Q: What does rigid-ion Morse (force field) give for AlMgO$_{8}$Sc$_{3}$Zn [R3m, rhombohedral]?
A: The volume of the unit cell (hexagonal axes) is 476.3 Å³ and the number of atoms in the cell is 42.

Q: What does r2SCAN+rVV10 give for As$_{2}$Ga$_{2}$Zn [P3m1, trigonal]?
A: The volume of the unit cell is 1698 Å³, the number of formula units Z is 16 and the volume per atom is 21.22 Å³.